Calculations on mobile holes (h⁺) in Ag2 F8 Sr1 [I422, #97] with r²SCAN + spin-orbit coupling yield a thermoelectric power (TEP) at 900 K with doping of 1e+18 per cubic centimetre of 854 μV K⁻¹, a thermoelectric power (TEP) at 900 K with doping of 1e+19 per cubic centimetre of 656 μV K⁻¹, a thermoelectric power (TEP) at 900 K with doping of 1e+20 per cubic centimetre of 458 μV K⁻¹ and a thermoelectric power (TEP) at 900 K with doping of 1e+21 per cubic centimetre of 262 μV K⁻¹. With r²SCAN+rVV10, we obtain for Bi1 Ca1 N1 Sr2 [P4/mmm, #123] (at 600 kelvin) a third-order force as a percentage of the second-order force for classical thermal displacements of 23, a four-phonon share of heat-carrying phonon scattering in per cent of 21 and a percentage of lattice thermal conductivity from wave-like tunnelling of 11. Calculations on Y₂Ti₂O₇ (yttrium dititanate) [P2₁, #4] with r2SCAN yield a nearest-neighbour Ti–O distance of 1.77 Å and a nearest-neighbour Y–O distance of 2.21 Å. With r2SCAN, we obtain for Cu3 Ir1 Pt4 [I4/mmm, #139] a reflectance at a wavelength of 450 nm of 68 %, a reflectance at a wavelength of 550 nm of 70 %, a reflectance at a wavelength of 633 nm of 72 % and a reflectance at a wavelength of 650 nm of 73 %. Calculations on Co2 Ru1 Ta1 [P4/mmm, #123] with r2SCAN yield a Fermi-level density of states g(EF) in the presence of SOC of 0.56 per eV per atom and an atomisation energy per atom including spin-orbit effects of 5.88 eV atom⁻¹. Calculations on Cu1 La2 O6 Pd1 [R3̄, #148] with r2SCAN yield a V/N of 12.2 Å3/atom. Calculations on Co2 Hf1 Sb2 Zr1 [Pm, #6] with r2SCAN yield a stiffness matrix element C11 of 262 GPa, a stiffness matrix element C12 of 110 GPa, a stiffness matrix element C13 of 75.6 GPa, a stiffness matrix element C22 of 263 GPa, a stiffness matrix element C23 of 75.7 GPa and a stiffness matrix element C33 of 297 GPa. With r²SCAN + spin-orbit coupling, we obtain for Cd4TeSe2S [I-42m] (remark: The undoped crystal's own electrons and holes change the coefficient by 10 μV/K or more up to 10¹⁸ per cm³ at 900 K, and the second set's often at heavier doping and lower temperature too. Those values hang on the gap, and on giving electrons and holes the same relaxation time. r2SCAN usually makes a gap too narrow. HSE06 gives these bands a gap of 1.43 eV) an undoped Seebeck coefficient α at 600 K (scattering rate ∝ DOS) of -847 μV K⁻¹ and an undoped Seebeck coefficient α at 900 K (scattering rate ∝ DOS) of -558 μV K⁻¹. Calculations on a Bi-on-S antisite defect (Bi_S) in Ac1 Bi3 S6 [P2₁/m, #11] (lattice site 2e (0.1, 0.25, 0.93), growth environment where the defect forms most readily) with r²SCAN+rVV10 with HSE06 band edges (remark: further charges may be stable) yield a formation energy with the Fermi level at midgap of 1.43 eV. Calculations on CoFeB2 [Amm2] with PBEsol yield a lowest optical phonon frequency at Γ (imaginary shown as negative) of 208.8 1/cm. Calculations on Ga5Al3Se5S3 [P3m1] (+0.75% uniaxial strain along [1-100]) with rev-vdW-DF2 yield a strain energy of 0.332 meV per atom and an applied uniaxial stress (σ > 0 for tension) of 0.661 GPa. With r2SCAN, we obtain for S8 Sc3 Tl4 U1 [R3̄m, #166] a total magnetic moment per atom of 0.00 μB per atom.